Computed values

With HISS, we obtain for InSn₁₁O₆F₆Br₆ in P1 (remark: doubtful) a calculated largest Eg near the Fermi energy of 1.514 eV.
With r²SCAN, we obtain for Zr₂Nb₂Au in I4/mmm an unscreened plasma energy of the conduction electrons of 4.40 eV, a minimum unscreened plasma energy over polarizations of 3.62 eV, a quasi-static Q_LSPR (−ε1/ε2) at 633 nm of 0.24, an opaque-surface solar absorptance α_sol of 36 %, a fraction of daylight transmitted by a 10-nm-thick film of 19 % and an absorptive part ε2 of the interband dielectric function averaged from 800 to 2500 nm of 52.
With PBEsol, we obtain for Al₃Ni₂ in Immm (-1% biaxial strain in the (100) plane) a frequency of the lowest Γ-point optical mode (negative values denote imaginary frequencies) of 95.88 cm^-1.
With r²SCAN, we obtain for V₂PdGa in P4/mmm a gallium 4p occupation number per atom of 2.5 and a DOS-weighted average of E − EF over occupied Ga 4p states of -3.18 eV.
With r2SCAN+rVV10, we obtain for Ta₂NO₇ in P1̄ a cell volume per atom of 12.4 Å3/atom.
Calculations on AgCuZrS₃ in Cmcm with r2SCAN shifted to the HSE06 gap yield a static refractive index n(0) of 3.11, an electronic dielectric constant of 9.65, a refractive index n (λ = 589 nm) of 3.58, a double refraction at long wavelengths of 0.311, a birefringence (λ = 589 nm) of 0.533 and a photon energy hν at the 1 per micron onset of direct absorption of 1.44 eV.
Calculations on NaCo(HCO₂)₃ in C2 with r2SCAN+U yield an energy above the hull (EAH) of 120 meV per atom and a theoretical density of 1.98 g/cm3.
Calculations on Sr₄SnBiO in Cmcm with HSE06 yield a highest Sn on-site moment magnitude within atom-centered spheres of 0.27 μ_B.
With r²SCAN, we obtain for Y₃Ru₂Ga₄ in C2/m a dNN(Ru–Ga) of 2.51 angstrom and a dNN(Y–Ga) of 2.97 angstrom.
Experimentally, In2Ge2O7 (C2/m) has a band gap of 4.43 eV. Calculations on thortveitite-type In2Ge2O7 in C2/m with HSE06 yield a calculated minimum direct band gap of 3.82 eV.
With r2SCAN+U+rVV10 shifted to the HSE06 gap, we obtain for ordered Cs₁.₅Rb₀.₅MnCl₄ in P3̄m1 a photon energy hν at the 1 per micron onset of direct absorption of 5.51 eV, a calculated excess of the optical onset over the energy gap of 0.20 eV, a photon energy hν at the 10 per micron onset of direct absorption of 6.80 eV, an α at 589 nm (direct transitions only) of 0.00 per μm and an ideal solar cell efficiency η (thickness L = 0.5 μm, direct absorption) of 0.0 %.
With r²SCAN, we obtain for the C self-interstitial neighboring a substitutional S impurity at the C site in 4H-carborundum in P6₃mc (remark: S_C–C_i(+2) is lower with its parts further apart) a complex binding energy (S_C²⁺ + Cᵢ⁰ ⇌ (S_C–Cᵢ)²⁺, energy released on pairing) of -0.86 eV.
With r2SCAN+U+rVV10, we obtain for Na₂AgCrBr₆ in R3 a magnetic moment on the chromium atom of 2.96 μ_B.
With r2SCAN+SOC, we obtain for Zr₂PdBi₃ in P4̄m2 an enthalpy of formation of -0.36 eV/atom.
With r²SCAN, we obtain for Sr₂CdIrO₆ in P2₁/c an enthalpy of formation of -1.93 eV/atom.
Calculations on CsRb₂TcO₄ in I4̄ with r²SCAN (remark: doubtful) yield an orientationally averaged effective hole mass (harmonic average) of 5.641 m₀.
Calculations on a rock-salt NaH (100)/cubic CdTe (110) junction with r2SCAN+rVV10 with HSE06 band edges yield a VBO (NaH − CdTe) of -1.32 eV and a CBO (NaH − CdTe) of 2.28 eV.
Calculations on Mn₃OF₅ in P2/m with r2SCAN+U yield a cell volume per atom of 12.4 Å3/atom.
Calculations on AcCuTeO₆ in P312 with HSE06 yield a calculated energy band gap of 2.86 eV.
Calculations on holes trapped by the film itself in amorphous La₂Si₂O₇ (mean over sites) with HSE06 (remark: this method failed its lab check; a learned potential made the glass) yield a transition level ε(2+/+) measured from the VBM of 1.79 eV, a transition level ε(2+/+) measured down from the CBM of 4.05 eV, a transition level ε(+/0) measured from the VBM of 1.02 eV, a transition level ε(+/0) measured down from the CBM of 4.81 eV, a transition level ε(2+/0) measured from the VBM of 1.41 eV and a transition level ε(2+/0) measured down from the CBM of 4.43 eV.
Calculations on CdMnSe₂ in P3m1 with r²SCAN yield a Curie–Weiss θ of -353 K.
With r2SCAN shifted to the HSE06 gap, we obtain for RbK3Ru2O8 in P-3m1 a calculated excess of the optical onset over the energy gap of 0.09 eV, a photon energy hν at the 10 per micron onset of direct absorption of 2.83 eV, an α at 589 nm (direct transitions only) of 0.00 per μm and an ideal solar cell efficiency η (thickness L = 0.5 μm, direct absorption) of 6.4 %.
Calculations on CaAl₂As₂O₇ in R32 with r²SCAN yield an energy above the hull (EAH) of 18 meV per atom, a cohesive energy per atom of 5.41 eV/atom and a theoretical density of 3.41 g/cm3.
With r2SCAN+rVV10, we obtain for YTe₂Se in Cmcm an unscreened plasma energy of the conduction electrons of 6.58 eV, a minimum unscreened plasma energy over polarizations of 0.36 eV, a lowest-energy plasmon of 16.86 eV, a quasi-static Q_LSPR (−ε1/ε2) at 633 nm of 1.9 and an opaque-surface solar absorptance α_sol of 39 %.